LDA+SOC run on NaCl-type neptunium monotelluride (remark: other calculations of this phase find no net moment) finished: net magnetisation = 3.52 μB per formula unit
AM05 run on cubic CrTi3N4 (Pm-3m) finished: total magnetic moment = 2.43 μB per formula unit
r2SCAN+D4 run on rhombohedral bismuth(III) chloride (R-3c) finished: magnetic moment per formula unit = 0.00 μB
r2SCAN+U+rVV10 run on orthorhombic potassium vanadium trioxide (Pbcm) finished: total spin moment per formula unit = 0.00 μB
r2SCAN+U+rVV10 run on gamma-WFe2O6 finished: total spin moment = 0.00 μB/formula unit
r²SCAN run on arsenopyrite iron arsenide sulfide finished: net magnetic moment = 0.00 μB/formula unit
r2SCAN+rVV10 run on Cs2NaNiPd2RhTe6 (C2/m) finished: net magnetisation = 0.00 μB per formula unit
r2SCAN+rVV10 run on orthorhombic SbTeCl (Pnma) finished: total spin moment per formula unit = 0.00 μB